Computed values

| Compound | Space group | Functional | Result |
|---|---|---|---|
| MgAgAs-type SnAuSc | - | r2SCAN | volume of the unit cell 270.1 Å³; number of atoms in the cell 12 |
| Sc<sub>5</sub>Sb<sub>4</sub>Se | I4/m | r2SCAN | unit cell volume 490.7 Å³; number of atoms in the cell 20 |
| Ru<sub>3</sub>B<sub>4</sub> | P6<sub>3</sub>/mmc | revTPSS | volume of the conventional unit cell 132.2 Å³; number of formula units Z 2 |
| In<sub>3</sub>NPAs | Cm | PET-MAD-S 1.6 (machine-learned potential) | cell volume 270.8 Å³; number of atoms in the cell 12; volume per atom 22.57 Å³ |
| TeSe<sub>2</sub> | C2 | rev-vdW-DF2 | unit-cell volume (6 atoms) 165.6 Å³ |
| AlGa<sub>3</sub>P<sub>3</sub>N | Amm2 | PBEsol | cell volume V 280.6 Å³; number of formula units Z 2 |
| MoNb<sub>7</sub> | I4/mmm | PET-OMat-S (machine-learned potential) | cell volume V (16 atoms) 286.6 Å³ |
| Bi<sub>2</sub>U<sub>2</sub>Cs | Cmcm | PBE | unit cell volume (20 atoms) 774.2 Å³ |
| K<sub>2</sub>CsP | Fm-3m | AFQMC | volume of the unit cell (Z = 4) 523.7 Å³ |
| orthorhombic TiCaO<sub>3</sub> | Pnma | r2SCAN | volume of the unit cell (20 atoms) 224.3 Å³ |
| CsLa3F10 | Fm-3m | r2SCAN | conventional cell volume (Z = 8) 1908 Å³ |
| Hg2AsBr | P3m1, No. 156 | PET-OMat-S (machine-learned potential) | volume of the conventional unit cell (4 atoms) 135.7 Å³ |